optB86b-vdW run on tetragonal Ga2RuV5 (#115) finished: cell volume V = 106.2 Å³, number of atoms in the cell = 8
r²SCAN+rVV10 run on monoclinic MnO7SV (#4) finished: unit-cell volume (Z = 2) = 273.6 Å³, volume per atom = 13.68 Å³
GGA-PBEsol run on LaCoAl (C2/m) finished: volume of the unit cell (Z = 4) = 232.8 Å³
r2SCAN meta-GGA run on orthorhombic Sc5Te3 (#62) finished: unit cell volume = 735.0 Å³, number of formula units Z = 4, volume per atom = 22.97 Å³
r2SCAN meta-GGA run on cubic F6HgMgRb2 (#225) finished: conventional cell volume = 627.9 Å³, number of formula units Z = 4, volume per atom = 15.70 Å³
r²SCAN+rVV10 run on hexagonal O7Tl4V2 (#186) finished: volume of the conventional unit cell (26 atoms) = 489.8 Å³, volume per atom = 18.84 Å³
GFN1-xTB (tight binding) run on rocksalt NTi (#225) finished: unit cell volume = 73.40 Å³, number of formula units Z = 4
Stillinger-Weber (force field) run on orthorhombic Cd3HgS4 (#31) finished: volume of the unit cell = 398.5 Å³, number of formula units Z = 2